Computed values

crystal; space group; functional; remark; result
cubic Sc2ZnS4; No. 227; r2SCAN+D4; -; "unit cell volume 1143 Å³; number of atoms in the cell 56"
BiNiO3; R3m; PBEsol; doubtful; "cell volume V (hexagonal axes) 168.4 Å³; number of atoms in the cell 15; volume per atom 11.23 Å³"
Fe2Pd3Pt3; Fmmm; EAM (force field); -; unit-cell volume (32 atoms) 442.9 Å³
rhombohedral Zn4HgSSe4; No. 160; CAM-B3LYP; -; "unit cell volume (hexagonal axes, 30 atoms) 711.6 Å³; volume per atom 23.72 Å³"
Tl3RuF6; Fm-3m; SevenNet-l3i5 (machine-learned potential); -; "cell volume 813.8 Å³; number of formula units Z 4; volume per atom 20.34 Å³"
rhombohedral Hf2CSe; No. 160; optB88-vdW; -; "unit cell volume (hexagonal axes) 191.2 Å³; number of atoms in the cell 12"
orthorhombic Sn5STe4; No. 44; SG4; -; "unit-cell volume 590.5 Å³; number of formula units Z 2"
rhombohedral ZnPb4S4Se; No. 160; HSE06; -; unit-cell volume (hexagonal axes, Z = 3) 760.1 Å³
tetragonal Ga2AsN; No. 115; r2SCAN; -; "volume of the unit cell (Z = 1) 65.76 Å³; volume per atom 16.44 Å³"
Zr12ON3; P312; vdW-DF3-opt1; -; "unit cell volume 285.1 Å³; number of atoms in the cell 16; volume per atom 17.82 Å³"
rhombohedral Ge3Sn5; No. 160; MACE-MPA-0 (machine-learned potential); -; "unit cell volume (hexagonal axes) 744.6 Å³; number of atoms in the cell 24"
tetragonal Al2CoTi; No. 123; TPSS; -; "volume of the conventional unit cell (4 atoms) 54.40 Å³; volume per atom 13.60 Å³"
Ge2Sb2S5; Cm; PBEsol; -; "unit-cell volume (18 atoms) 406.2 Å³; volume per atom 22.57 Å³"
Cs2MgH4; I4/mmm; PBEsol; -; "cell volume 262.1 Å³; number of formula units Z 2; volume per atom 18.72 Å³"
trigonal Al3Ga3As2PSb3; No. 159; PET-OMat-S+D3(BJ) (machine-learned potential); -; cell volume V (Z = 2) 604.8 Å³
rhombohedral Ga2In5N7; No. 160; PET-OMAD-S (machine-learned potential); -; unit cell volume (hexagonal axes, 42 atoms) 602.1 Å³
PdCdIn4; P4/mmm; r2SCAN; -; "volume of the unit cell (Z = 1) 146.1 Å³; volume per atom 24.36 Å³"
Zn2CrTa2O8; C2/c; r2SCAN+U; -; "unit cell volume 593.3 Å³; number of atoms in the cell 52"
monoclinic InIr2La8; No. 12; r2SCAN; -; "cell volume 709.1 Å³; number of formula units Z 2"
LaAg2GaS4; I-42m; HSE06+D3; -; "cell volume 328.3 Å³; number of formula units Z 2"
tetragonal Hf2GeSiO8; No. 115; PET-OMat-S (machine-learned potential); -; "volume of the conventional unit cell 293.6 Å³; number of formula units Z 1"
monoclinic NaSb; No. 14; optB88-vdW; -; "cell volume V (16 atoms) 476.2 Å³; volume per atom 29.76 Å³"
rock-salt magnesium telluride; -; r2SCAN; -; unit cell volume (8 atoms) 210.6 Å³
monoclinic Sc2SiGe; No. 6; PBEsol; -; "cell volume 72.34 Å³; number of atoms in the cell 4"